Simulation summary

1. B1 TaC, uniaxially strained by +3% along [111]: HSE frequency of the lowest Γ-point optical mode (negative values denote imaginary frequencies) 537.4 cm^-1
2. B3AlP3As (Amm2), at 1.5 GPa: r²SCAN frequency of the lowest Γ-point optical mode (negative values denote imaginary frequencies) 80.31 cm^-1